First-principles data

Compound & Space group & Functional & Result \\
\hline
CaAl2O4 & P21/m & Boltzmann equation in the hybrid HSE06 & share of the lattice thermal conductivity that is tunnelling between modes at 300 K by the Boltzmann equation in HSE06 3.62 %; ratio of the best direction's lattice thermal conductivity to the worst's at 300 K by the Boltzmann equation in HSE06 1.81; lattice thermal conductivity in its worst direction at 300 K by the Boltzmann equation in HSE06 11.57 W/(m K); mean width of the phonons, as a share of their frequency, in HSE06 at 300 K 1.1 %; mean lattice thermal conductivity at 300 K by the Boltzmann equation in HSE06 15.97 W/(m K) \\
hexagonal barium gallium nitride Ba3GaN3 & #176 & Boltzmann equation in the hybrid HSE06 & share of the lattice thermal conductivity that is tunnelling between modes at 300 K by the Boltzmann equation in HSE06 10.87 %; ratio of the best direction's lattice thermal conductivity to the worst's at 300 K by the Boltzmann equation in HSE06 1.84; lattice thermal conductivity in its worst direction at 300 K by the Boltzmann equation in HSE06 1.73 W/(m K); mean width of the phonons, as a share of their frequency, at 300 K by the Boltzmann equation in HSE06 3.39 %; mean lattice thermal conductivity in HSE06 at 300 K 2.22 W/(m K) \\